First-principles data

Bi5KS8 in Cm, no. 8 was studied in an optimally tuned hybrid (PBE-based, with a spin-orbit correction), where its excess of the minimum direct energy gap over E_g as predicted by the optimally tuned hybrid equals 0.15 eV.
MgScO4B in Pnma, no. 62 was studied in an optimally tuned hybrid (PBE-based), where its excess of the minimum direct energy gap over E_g as predicted by the optimally tuned hybrid equals 0.00 eV, its tuned SR EXX fraction equals 28.3 % and its spread of the WF selected for tuning equals 1.07 Å².
B6AsP5 in C2, no. 5 was studied in an optimally tuned hybrid (PBE-based, with a spin-orbit correction), where its excess of the minimum direct energy gap over E_g as predicted by the optimally tuned hybrid equals 0.14 eV.
KNbO8P2 in P21/c, no. 14 was studied in an optimally tuned hybrid (PBE-based, with a spin-orbit correction), where its excess of the minimum direct energy gap over E_g as predicted by the optimally tuned hybrid equals 0.00 eV.
SrI2Br4 in I41/a was studied in an optimally tuned hybrid (PBE-based, with a spin-orbit correction), where its excess of the minimum direct energy gap over E_g as predicted by the optimally tuned hybrid equals 0.03 eV.
Within an optimally tuned hybrid (PBE-based, with a spin-orbit correction), Sn2La2SiO9 in C2/m, no. 12 is found to have an excess of the minimum direct energy gap over E_g as predicted by the optimally tuned hybrid of 0.21 eV.